1. Fm-3m Co(111) on Fm-3m ThP(100): r2SCAN+rVV10 work of separation W_sep 2.68 J/m^2, closest atomic contact across the interface 2.39 angstrom, interfacial contact potential 2.35 eV
2. Fm-3m Al(100) on Pmc21 InGaN2(100) [wurtzite (11-20)]: r2SCAN+rVV10 (remark: this method failed a lab check: work of separation) work of separation W_sep 2.42 J/m^2
3. hexagonal LiPd(10-10) on an orthorhombic ZrTe5(010) substrate: r2SCAN+rVV10 work of separation W_sep 1.29 J/m^2, closest atomic contact across the interface 2.57 angstrom, interfacial contact potential 0.09 eV
4. F-43m ScPdSb(110) on F-43m ScPtSb(110): r2SCAN+rVV10 work of separation W_sep 3.08 J/m^2, closest atomic contact across the interface 2.72 angstrom, interface dipole (ID) -0.07 eV